Computed values

At the HSEsol+SOC level, TaNbPt2Pd8 (C2/m) (+4.5% uniaxial strain along [100], other dimensions held) shows a calculated energy band gap of 0.00 eV.

At the HSE06 level, tetragonal Li2CeYF8 (#82) shows a calculated energy band gap of 4.87 eV.

At the HSE06 level, TaOF3 (Cmcm) shows a calculated energy band gap of 4.85 eV.

According to HSE06, tetragonal Ni5AlP (#123) has a calculated energy band gap of 0.00 eV.

According to r2SCAN, tetragonal Ca2Pt3AgSi4 (#115) has a calculated energy band gap of 0.00 eV.

At the HSE06 level, monoclinic Ag2NbO2(PO4) (#12) shows a calculated energy band gap of 4.06 eV.

According to HSE06, tetragonal Cu4ZrS4 (#121) has a calculated energy band gap of 2.81 eV.

According to HSE06, monoclinic RbKLiAs (#11) has a calculated energy band gap of 1.27 eV.

According to HSE06, tetragonal Y3Au2In (#123) (biaxial ε_∥ = +1%, (100) plane) has a calculated energy band gap of 0.00 eV.

According to HSE06, pyrochlore Gd2Mo2O7 has a calculated energy band gap of 0.65 eV.

According to N12-SX, trigonal MgCa2F6 (#162) has a calculated energy band gap of 9.26 eV.

According to GW (G₀W₀@r2SCAN), Ga2Si4O11 (P-1) has a calculated energy band gap of 6.71 eV.

According to HSE06, monoclinic BaSb2Se4 (#14) has a calculated energy band gap of 1.64 eV.

At the r2SCAN level, orthorhombic NaAm(CO3)2 (#26) shows a calculated energy band gap of 0.60 eV.

According to r2SCAN+rVV10, C11H15N3O4S (P-1) has a calculated energy band gap of 2.40 eV.

According to r2SCAN, tetragonal LaZnGeF (#129) has a calculated energy band gap of 0.00 eV.